Simulation summary

SrPdHg4 [No. 63] (temperature: 300) was studied in self-consistent phonons (a learned potential corrected by r²SCAN, on DFT's structure as the potential relaxed it when warm), where its dynamical stabilization temperature (SCPH, r2SCAN-corrected potential) equals 0.0 K and its anharmonicity measure σ^A at 300 K without zero-point motion (SCPH, r2SCAN-corrected potential) equals 0.37.
Within self-consistent phonons (a learned potential corrected by r²SCAN+rVV10, on DFT's structure as the potential relaxed it when warm), SnSbSe3 [No. 160] (temperature: 300) is found to have a dynamical stabilization temperature (SCPH, r2SCAN-corrected potential) of 0.0 K and an anharmonicity measure σ^A at 300 K without zero-point motion (SCPH, r2SCAN-corrected potential) of 0.32.